1. La3Mn4O12 (I4/mmm): DFT-r2SCAN magnetic moment 0.00 μB/formula unit
2. InPrSn2 (P4/mmm): DFT-r2SCAN (remark: 4f moments left out) magnetic moment 0.00 μB/formula unit
3. AlCdCuS3 (C2221): DFT-HSE06 magnetic moment 0.00 μB/formula unit
4. Al3CuY2 (Cm): DFT-r2SCAN magnetic moment 0.54 μB/formula unit
5. CdGe7In16Te32 (I-4): DFT-PBEsol magnetic moment 0.00 μB/formula unit
6. F6In2MoNa (Fm-3m): DFT (LDA) (remark: another spin order may be lower) magnetic moment 3.0 μB/formula unit
7. NaRb3Se6U2 (C2/m): r2SCAN+rVV10 magnetic moment 4.00 μB/formula unit
8. zinc telluride (P42/mnm): r2SCAN+rVV10 magnetic moment 0.00 μB/formula unit
9. V(PO4)F (C2/c): DFT-r2SCAN (remark: the magnetic order is undecided) magnetic moment 1.00 μB/formula unit
10. Pb2MnWO6 (R-3): r2SCAN+U magnetic moment 0.00 μB/formula unit
11. N6Sc8Zr (C2/m): DFT-r2SCAN magnetic moment 0.00 μB/formula unit
12. manganese tetraboride (P63/mmc): DFT-r2SCAN magnetic moment 0.81 μB/formula unit
13. Bi2SSe2 (Pnma): r2SCAN+rVV10 magnetic moment 0.00 μB/formula unit
14. Be2F3H2K (P31m): r2SCAN+rVV10 magnetic moment 0.00 μB/formula unit
15. C13H11CuNO4 (Cc): r2SCAN+rVV10 magnetic moment 1.00 μB/formula unit
16. cubanite (CuFe2S3): DFT (LDA) (remark: it relaxed far from the starting structure) magnetic moment 0.00 μB/formula unit
17. BeSiSr (P63/mmc): DFT-r2SCAN magnetic moment 0.00 μB/formula unit
18. Co5Ni (P2/m): BEEF-vdW (remark: another spin order may be lower) magnetic moment 8.84 μB/formula unit
19. AlInO4Si (P21/c): r2SCANh magnetic moment 0.00 μB/formula unit
20. WC-type VN (P-6m2): DFT-r2SCAN magnetic moment 0.00 μB/formula unit
21. osmium dinitride (Pnnm): DFT-r2SCAN magnetic moment 0.00 μB/formula unit
22. Cs2CeCl6 (Fm-3m): DFT-PBE magnetic moment 0.00 μB/formula unit
23. Co4Te3Se (Pmm2): r2SCAN+rVV10 magnetic moment 0.00 μB/formula unit
24. VO (Pm-3m): DFT-r2SCAN magnetic moment 0.09 μB/formula unit